Computed values

[r²SCAN] monoclinic Li5Si2B12 (space group C2, monoclinic): unit-cell volume = 784.3 Å³, number of atoms in the cell = 76
[r²SCAN] orthorhombic VMnSrO5 (space group Pbam, orthorhombic): volume of the unit cell (Z = 4) = 392.0 Å³
[PBEsol] tetragonal Hf3Ba4S10 (space group I4/mmm, tetragonal): volume of the unit cell = 860.4 Å³, number of formula units Z = 2
[r²SCAN] trigonal Ga6PSb5 (space group P3m1, trigonal): unit cell volume (12 atoms) = 328.4 Å³
[PBEsol] orthorhombic AlAuSr (space group Pnma, orthorhombic): cell volume V = 275.4 Å³, number of atoms in the cell = 12
[PET-OMat-S (machine-learned potential)] In2PbBi2 (space group C2/m): volume of the unit cell = 621.3 Å³, number of atoms in the cell = 20
[HSE06] tetragonal ZnPdAu2 (space group P4/mmm, tetragonal): volume of the unit cell (4 atoms) = 63.80 Å³, volume per atom = 15.95 Å³
[r²SCAN] tetragonal ZnCu2Mg3 (space group P4/mmm, tetragonal): unit cell volume = 95.16 Å³, number of formula units Z = 1
[PBEsol] orthorhombic CdMgSeS (space group Pmm2, orthorhombic): unit cell volume = 160.4 Å³, number of formula units Z = 2, volume per atom = 20.05 Å³
[HISS] Pd3Te2Se2 (space group Cm): volume of the unit cell = 296.5 Å³, number of formula units Z = 2
[HSE06] MgNiO2 (space group P4/mmm): unit cell volume (Z = 1) = 36.86 Å³
[HSE06] cubic ditantalum pentoxide (space group Fm-3m, cubic): conventional cell volume = 3963 Å³, number of formula units Z = 24, volume per atom = 23.59 Å³
[r²SCAN] orthorhombic Cu3Ni2La3 (space group Cmcm, orthorhombic): volume of the unit cell (32 atoms) = 677.1 Å³
[SevenNet-0 (machine-learned potential)] tetragonal Nb2TaK3O9 (space group P4/mmm, tetragonal): unit cell volume = 199.1 Å³, number of atoms in the cell = 15
[PET-OMAD-S (machine-learned potential)] LiH (space group Fm-3m): unit cell volume = 62.41 Å³, number of atoms in the cell = 8
[r²SCAN+rVV10] orthorhombic VHBr (space group Pmmn, orthorhombic): conventional cell volume (6 atoms) = 100.6 Å³, volume per atom = 16.76 Å³
[AM05] trigonal LaMg2As2 (space group P-3m1, trigonal): unit-cell volume (Z = 1) = 118.1 Å³
[PBEsol] tetragonal Al2NiRu (space group P4/mmm, tetragonal): volume of the conventional unit cell = 50.12 Å³, number of atoms in the cell = 4, volume per atom = 12.53 Å³
[r²SCAN] rutile-type osmium(IV) oxide: unit-cell volume = 63.72 Å³, number of atoms in the cell = 6, volume per atom = 10.62 Å³
[r²SCAN] rhombohedral CuAsO3 (space group R-3, rhombohedral): cell volume (hexagonal axes, 30 atoms) = 315.6 Å³
[r²SCAN] tetragonal Al6Mn6NbSi8 (space group I4mm, tetragonal): unit cell volume = 519.5 Å³, number of atoms in the cell = 42
[PBEsol] orthorhombic Cu2BeSiS4 (space group Amm2, orthorhombic): unit cell volume (Z = 2) = 263.2 Å³, volume per atom = 16.45 Å³
[r²SCAN+SOC] tetragonal Ru2YP2 (space group I4/mmm, tetragonal): cell volume = 155.6 Å³, number of atoms in the cell = 10
[HSE06] cubic Be4S3O (space group P-43m, cubic): volume of the conventional unit cell (8 atoms) = 96.99 Å³, volume per atom = 12.12 Å³
[PET-OMat-S+D3(BJ) (machine-learned potential)] rhombohedral zinc monoselenide (space group R3m, rhombohedral): unit cell volume (hexagonal axes, 30 atoms) = 680.5 Å³, volume per atom = 22.68 Å³
[r²SCAN] monoclinic NdSBr (space group P21/c, monoclinic): cell volume = 343.3 Å³, number of formula units Z = 4, volume per atom = 28.61 Å³
[PBE] cubic trieuropium tetrasulfide (space group I-43d, cubic): unit cell volume = 629.4 Å³, number of atoms in the cell = 28
[LDA] rock-salt gallium monotelluride (space group Fm-3m, cubic): unit cell volume (8 atoms) = 190.1 Å³, volume per atom = 23.76 Å³
[rVV10] monoclinic silicon(II) sulfide (space group C2/m, monoclinic): volume of the unit cell = 190.3 Å³, number of formula units Z = 4
[r²SCAN] TaV4Sb4 (space group I4/m): unit cell volume (Z = 2) = 359.1 Å³, volume per atom = 19.95 Å³
[Hartree-Fock] KPt2Se3 (space group R-3m) (remark: doubtful: it relaxed to a cell whose proportions differ from the given one's by over 8%): unit cell volume (hexagonal axes) = 1014 Å³, number of formula units Z = 6, volume per atom = 28.17 Å³
[r²SCAN] tetragonal RhTa4Si (space group P4/mcc, tetragonal): unit-cell volume = 199.2 Å³, number of formula units Z = 2, volume per atom = 16.60 Å³